CaCr2O4 (Pnma), (100) surface, ending in Ca over O, from the bulk band edges
functional: hybrid DFT (HSE06)
valence band maximum below the vacuum level: 4.67 eV

trigonal MgBr2 (magnesium dibromide) (#164), (0001) slab
functional: r2SCAN+rVV10
valence band maximum below the vacuum level: 7.73 eV